Computed values

Formula, Symmetry, Theory, Result
Al4NiCo3, "Im-3m, #229", EAM (force field), volume of the conventional unit cell (Z = 2) 181.3 Å³
OsCo3V4, "Im-3m, #229", MACE-MPA-0 (machine-learned potential), volume of the conventional unit cell 199.9 Å³; number of formula units Z 2
CoFe2V, "F-43m, #216", r2SCAN, volume of the conventional unit cell 188.5 Å³; number of formula units Z 4
Ga4SnS7, Pc, HSE06+D3, volume of the conventional unit cell 534.5 Å³; number of formula units Z 2; volume per atom 22.27 Å³
Ca2Sn3O8, C2/m, mBEEF, volume of the conventional unit cell 367.4 Å³; number of formula units Z 2
Ge2Si3, "C2/m, #12", PET-MAD-S 1.6 (machine-learned potential), volume of the conventional unit cell 422.6 Å³; number of formula units Z 4
Si2CGe, P-4m2, rev-vdW-DF2, volume of the conventional unit cell (Z = 1) 61.56 Å³
AlAgSr, "P-62m, #189", r2SCAN, volume of the conventional unit cell (9 atoms) 224.0 Å³
ScCuAg, I4mm, PET-OMat-S (machine-learned potential), volume of the conventional unit cell (Z = 2) 102.5 Å³; volume per atom 17.08 Å³
Li4SrAs2, R-3m, MACE-MPA-0 (machine-learned potential), volume of the conventional unit cell (hexagonal axes) 405.0 Å³; number of formula units Z 3
TeS4O14, "P21/c, #14", r2SCAN, volume of the conventional unit cell (76 atoms) 1066 Å³
MnSe2 (manganese diselenide), "Cmmm, #65", HSE06, volume of the conventional unit cell 262.0 Å³; number of formula units Z 4; volume per atom 21.83 Å³
SnGeCO, "P3m1, #156", MACE-MPA-0 (machine-learned potential), volume of the conventional unit cell (Z = 1) 67.07 Å³
AcTeI, P4/nmm, r²SCAN+rVV10, volume of the conventional unit cell 221.0 Å³; number of atoms in the cell 6; volume per atom 36.83 Å³
Ni3PtFe2, "P4/mmm, #123", PET-OMat-S (machine-learned potential), volume of the conventional unit cell 72.29 Å³; number of atoms in the cell 6; volume per atom 12.05 Å³
NbCoBa4O8, "Cmmm, #65", PBE+U, volume of the conventional unit cell 453.0 Å³; number of atoms in the cell 28; volume per atom 16.18 Å³
SnMg3S4, "P4/mmm, #123", r2SCAN, volume of the conventional unit cell 157.3 Å³; number of atoms in the cell 8
Zr2Sc2SiGe3As4, "Fmm2, #42", PET-MAD-S 1.6 (machine-learned potential), volume of the conventional unit cell 911.2 Å³; number of atoms in the cell 48
AuCu3-type Pd3Lu, -, PET-OMAD-S (machine-learned potential), volume of the conventional unit cell 65.12 Å³; number of atoms in the cell 4
ScOBr (scandium oxybromide), "Imma, #74", BEEF-vdW, volume of the conventional unit cell 261.3 Å³; number of atoms in the cell 12
Mo4WNb2, "Fmm2, #42", PBEsol, volume of the conventional unit cell (Z = 4) 445.7 Å³
BeB2O4, "I-42d, #122", PBE, volume of the conventional unit cell 187.6 Å³; number of formula units Z 4
Zr2PSe2, "R-3m, #166", r²SCAN+D4, "volume of the conventional unit cell (hexagonal axes, 15 atoms) 339.3 Å³; volume per atom 22.62 Å³"
C16H14N2O4Zn, "P-1, #2", r²SCAN+rVV10, volume of the conventional unit cell 754.8 Å³; number of atoms in the cell 74